Computed values

At the r²SCAN level, hexagonal ZrTiCSe [P6_3mc, hexagonal] shows a modulus of elasticity in shear of 114 GPa, a Young's modulus of 277 GPa, a Poisson's ratio of 0.22, a ρ of 6.38 g/cm^3, a bulk modulus of elasticity of 163 GPa and a universal anisotropy of 0.08.